Compound, Space group, Case, Functional, Result
In6Sr4O12Te, I-43m, -, r2SCAN, lowest optical phonon at the zone centre (negative if imaginary) 26.22 cm⁻¹
MgLa3Y2, P4/mmm, -, SevenNet-0 (machine-learned potential), lowest optical phonon at the zone centre (negative if imaginary) 25.13 cm⁻¹
GaAl3BP5, R3m, -1% biaxial strain in the (0001) plane, PBEsol, lowest optical phonon at the zone centre (negative if imaginary) 64.38 cm⁻¹
InCa2O3Cl, P4/nmm, -, MACE-MPA-0+D3(BJ) (machine-learned potential), lowest optical phonon at the zone centre (negative if imaginary) -153.2 cm⁻¹
Cu-Ni-Sn compound CuNiSn4, R-3m, -, PET-OMat-S (machine-learned potential), lowest optical phonon at the zone centre (negative if imaginary) 59.58 cm⁻¹
Zr3NiO (zirconium nickel oxide), Cmcm, "(010) biaxial strain, ε = +1.5%", PET-OMAD-S (machine-learned potential), lowest optical phonon at the zone centre (negative if imaginary) 96.44 cm⁻¹
Sn3GeO8, P-4m2, -1% biaxial strain in the (110) plane, r2SCAN, lowest optical phonon at the zone centre (negative if imaginary) 51.03 cm⁻¹; mean electronic relative permittivity 3.774; long-wavelength refractive index (mean over directions) 1.943
KNO2, Imm2, -, r2SCAN, lowest optical phonon at the zone centre (negative if imaginary) 92.38 cm⁻¹
Cu4As (copper arsenide), I4/m, -, MACE-MPA-0 (machine-learned potential), lowest optical phonon at the zone centre (negative if imaginary) 106.8 cm⁻¹
In2NP, P3m1, -, r2SCAN, lowest optical phonon at the zone centre (negative if imaginary) 32.35 cm⁻¹
Bi2Te3 (bismuth telluride), P2_1/m, -, WC, lowest optical phonon at the zone centre (negative if imaginary) 33.75 cm⁻¹
Sc4Au3, R-3m, -, PBEsol, lowest optical phonon at the zone centre (negative if imaginary) 53.44 cm⁻¹; resistivity from phonons at 300 K (in the basal plane) 115.8 μΩ cm; resistivity from phonons at 300 K (along c) 161.1 μΩ cm; electron-phonon coupling constant λ 0.720; electrons' mean free path at 300 K 1.554 nm
LaAu2ZnSi2 (lanthanum gold zinc silicide), P-3m1, -, PBEsol, lowest optical phonon at the zone centre (negative if imaginary) 54.21 cm⁻¹
BaMgO2 (barium magnesium oxide), P3_121, -, r2SCAN, lowest optical phonon at the zone centre (negative if imaginary) 85.07 cm⁻¹; mean electronic relative permittivity 3.401; long-wavelength refractive index (mean over directions) 1.844; birefringence (extraordinary less ordinary index) 0.021
Mg-Ga compound Mg3Ga, Pm-3m, -, PET-OMAD-S (machine-learned potential), lowest optical phonon at the zone centre (negative if imaginary) 127.2 cm⁻¹
BaLiOH, P4/nmm, -, MACE-MPA-0 (machine-learned potential), lowest optical phonon at the zone centre (negative if imaginary) 74.21 cm⁻¹